Calculated properties

Calculations on amorphous Ti$_{0.48}$La$_{0.35}$Hf$_{0.17}$O$_{1.825}$ with r²SCAN+rVV10 (remark: a learned potential made the glass; this method failed its lab check; its conductivities tend to be low) yield a Allen-Feldman thermal conductivity at 300 K of 0.818 W/(m K) and a thermal diffusivity at 300 K of 0.339 mm²/s.

With r²SCAN+rVV10, we obtain for amorphous HfSiO$_{x}$N$_{y}$ (Hf:Si = 85:15, O:N = 78:22) (remark: a learned potential made the glass; this method failed its lab check; its conductivities tend to be low) a Allen-Feldman thermal conductivity at 300 K of 0.763 W/(m K) and a thermal diffusivity at 300 K of 0.317 mm²/s.